DFT results

PBEsol gives Mo3WO12 in P1 (+3% biaxial strain in the (001) plane) a min. optical phonon freq. at Γ (imag. as negative) of 32.36 cm-1, a relative permittivity εr (electronic contribution, averaged over directions) of 6.099 and a zero-frequency electronic refractive index (directional average) of 2.470.
HSE06 gives TiSnF6 in P2/c a theoretical Eg (monolayer) of 4.69 eV.
r2SCAN+rVV10 predicts that MnMoSe4 in P-6m2 has an electron band mass of 1.80 mₑ.
r2SCAN gives AlIr2Co2Ti2Mg in P-4m2 a magnitude of CQ(Al) of 0.154 MHz and a position of the highest-frequency peak in the aluminum NQR spectrum of 0.045 MHz.
r2SCAN+rVV10 gives NiCr3 in Pm-3n (+1% biaxial strain in the (001) plane) a volume of 11.1 Å³/atom.
r2SCAN+rVV10 predicts that niobium(V) fluoride in Pmc21 has an electron effective mass along the a axis of 2.0 mₑ.
r2SCAN gives cubic barium zirconium oxide an EFG Vzz (Ba) of 0.00 ×10²¹ V/m², an EFG Vzz (Zr) of 0.00 ×10²¹ V/m², an EFG Vzz (O) of -1.07 ×10²¹ V/m², an EFG asymmetry parameter η at the O site of 0.00, a magnitude of CQ(O) of 0.665 MHz and a position of the highest-frequency peak in the oxygen NQR spectrum of 0.200 MHz.
r2SCAN predicts that CuRhB in Fdd2 has an EFG Vzz (B) of -0.90 ×10²¹ V/m², an EFG asymmetry parameter η at the B site of 0.78, a magnitude of CQ(B) of 0.881 MHz and a position of the highest-frequency peak in the boron NQR spectrum of 0.483 MHz.
PBEsol predicts that AlLi2BaS4 in I222 has a formation enthalpy of -1.33 eV atom⁻¹.
r2SCAN gives Hg3Y in P63/mmc a calculated density of 12.27 g/cm^3, a signed distance to the hull of all other phases (positive above) of -42 meV atom⁻¹, an atomisation energy per atom of 1.80 eV atom⁻¹ and a DOS at the Fermi level of 0.46 per eV per atom.
r2SCAN shifted to the HSE06 gap gives schafarzikite-type zinc antimonite a refractive index n (λ → ∞) of 2.10, an ε∞ of 4.42, an index of refraction at 589 nm of 2.18, a birefringence Δn at long wavelengths of 0.046, a birefringence (λ = 589 nm) of 0.056 and a V-number of 19.
r2SCAN+rVV10 predicts that Sn2SrBaSe4 in P2/m has an elastic modulus c11 of 79.7 GPa, an elastic modulus c12 of 25.1 GPa, an elastic modulus c13 of 38.9 GPa, an elastic modulus c22 of 79.0 GPa, an elastic modulus c23 of 38.7 GPa and an elastic modulus c33 of 73.2 GPa.